DFT results

At the r2SCAN meta-GGA level, a neutral vanadium-on-palladium antisite (site 1 of 2) in Cu3Pd4V in Pmma (supercell size: 32 atoms, reference: pure elements) (remark: doubtful: the cells may be in different spin or electronic states, so their differences needn't come from the stated change) shows a formation energy of 0.20 eV. According to r2SCAN meta-GGA, Ga2Rh3Ca in P6/mmm has a states at the Fermi level per eV per atom of its element (Ca 3d) of 0.16, a states at the Fermi level per eV per atom of its element (Rh 4d) of 0.64, a states at the Fermi level per eV per atom of its element (Ga 4s) of 0.052 and a states at the Fermi level per eV per atom of its element (Ga 4p) of 0.30. At the GGA-PBEsol level, a Pt6CaB2(10-11) slab in P6/mmm (7.2-Å-thick slab) shows a surface energy of 1.89 J/m². According to r2SCAN meta-GGA, Zn5Ag7Mg in Imm2 has a plasma frequency of 6.53 eV, a rms Fermi velocity of 9.59 ×10⁵ m/s, a resistivity times mean free path of 11.5 ×10⁻¹⁶ Ω m², a lowest plasma frequency of 6.18 eV, a highest plasma frequency of 6.99 eV and a resistivity times mean free path along best axis of 9.98 ×10⁻¹⁶ Ω m². At the evGW@r²SCAN level, Cs3Li3Sb2 in R-3m shows a calculated band gap of 2.46 eV. At the r²SCAN+U level, Ni2TlCs2F7 in I4/mmm shows an electron mass (in the ab plane) of 2.2 m_e. According to Boltzmann equation in the hybrid HSE06, HoOCl in P4/nmm (temperature: 300) has a mean lattice thermal conductivity at 300 K by the Boltzmann equation in HSE06 of 3.69 W/(m K), a lattice thermal conductivity in HSE06 at 300 K in the worst direction of 1.02 W/(m K), a ratio of the lattice thermal conductivity in HSE06 at 300 K in the best direction to that in the worst of 4.9, a mean width of the phonons, as a share of their frequency, in HSE06 at 300 K of 3.9 % and a share of the lattice thermal conductivity that is tunnelling between modes at 300 K by the Boltzmann equation in HSE06 of 5.32 %. At the HSE06 hybrid DFT level, a chemically disordered alloy of Cu2ZnSn0.125Ge0.875S4 in Pmn2_1 shows a calculated band gap with spin-orbit coupling of 1.69 eV and a calculated gap bowing of 0.13 eV.